Computed values

Compound & Space group & Theory & Plasma energy [eV] & Fermi-surface rms average of v_F [×10⁵ m/s] & Electrical resistivity times electron MFP [×10⁻¹⁶ Ω m²] & ħω_p,min [eV] & Highest plasma frequency ω_p in any direction [eV] & ρ × λ (best axis) [×10⁻¹⁶ Ω m²] \\
\hline
SrRh2Zn2 & I4/mmm & r2SCAN meta-GGA & 3.85 & 4.43 & 17.0 & 3.40 & 4.06 & 15.8 \\
dihafnium silicide (Hf2Si) & P63/mmc & r2SCAN meta-GGA & 2.47 & 4.25 & 38.1 & 2.05 & 3.15 & 25.5 \\
Pd6Sb2P & P-62m & r2SCAN meta-GGA & 4.51 & 4.95 & 13.2 & 4.50 & 4.51 & 13.2 \\
CaFeCoAs2 & I-4m2 & r2SCAN meta-GGA & 2.46 & 2.89 & 26.0 & 2.31 & 2.75 & 23.7 \\